Calculated properties

CO2 in C2 / optB86b-vdW / unit cell volume (Z = 14) 383.9 Å³ / volume per atom 9.140 Å³
MoO5V in P4/n / BEEF-vdW (remark: doubtful: it relaxed to a cell whose proportions differ from the given one's by over 8%) / unit cell volume (14 atoms) 212.3 Å³
Ca2Ga2S5 in P-3m1 / PET-OMAD-S+D3(BJ) (machine-learned potential) / volume of the conventional unit cell (Z = 1) 191.8 Å³ / volume per atom 21.32 Å³
Ba2Sb2Zn in Ibam / r2SCAN / cell volume V 723.6 Å³ / number of atoms in the cell 20
Cs3I9Ru2 in R3m / r2SCAN+rVV10 / conventional cell volume (hexagonal axes) 1641 Å³ / number of atoms in the cell 42
Sn3Ge(PO4)4 in P21 / r2SCAN / unit cell volume 638.4 Å³ / number of formula units Z 2
AsTeU in P4/nmm / AM05 / unit-cell volume (Z = 2) 141.9 Å³
BaFeO6Y2 in R-3 / PBEsol (remark: doubtful) / volume of the conventional unit cell (hexagonal axes, Z = 3) 421.9 Å³ / volume per atom 14.06 Å³
AgCuInPd in F-43m / PBEsol / unit cell volume 250.9 Å³ / number of atoms in the cell 16 / volume per atom 15.68 Å³
Ca2CrO3Br in P4/nmm / PET-OMat-S+D3(BJ) (machine-learned potential) (remark: not the ground state) / unit cell volume 214.6 Å³ / number of atoms in the cell 14 / volume per atom 15.33 Å³
Ge3U in Pm-3m / r2SCAN+SOC / volume of the unit cell 73.42 Å³ / number of formula units Z 1
F6In2Zr in C2/m / r2SCAN+rVV10 / cell volume (Z = 2) 327.8 Å³
InSe in I4/mcm / r2SCAN+SOC / unit-cell volume (Z = 8) 452.7 Å³
Fe9Hg4Sm in I4/mcm / PBE / unit cell volume (56 atoms) 915.6 Å³ / volume per atom 16.35 Å³
Cu6In in P4/mmm / r2SCAN / unit cell volume (77 atoms) 1050 Å³
AlAs3Ga2 in I-4m2 / GFN1-xTB (tight binding) / cell volume 278.6 Å³ / number of formula units Z 2
CsTaSe3 in P63mc / r2SCAN / cell volume V 316.6 Å³ / number of atoms in the cell 10
BaCaHN in P63mc / r2SCAN+D3(BJ) / cell volume V (Z = 2) 153.4 Å³ / volume per atom 19.17 Å³
Hf4GaSi in I422 / BEEF-vdW / cell volume 231.2 Å³ / number of formula units Z 2 / volume per atom 19.26 Å³
GaInO6Y2 in R3 / r2SCAN / unit cell volume (hexagonal axes) 385.1 Å³ / number of formula units Z 3
γ-HTi in P42/mmc / r2SCAN / conventional cell volume 39.56 Å³ / number of formula units Z 2
Bi3SbTe6 in R3m / r2SCAN+rVV10 / volume of the conventional unit cell (hexagonal axes, Z = 3) 1040 Å³ / volume per atom 34.66 Å³
OPbTi2 in Cmcm / r2SCAN / unit cell volume (Z = 4) 273.4 Å³
AuIn3Ni2 in Cmmm / optB88-vdW / unit cell volume (Z = 2) 231.7 Å³